Mo2Ag3Co3 [Amm2] | GGA-PBEsol | longest distance from Mo to its first shell of neighbours 2.846 Å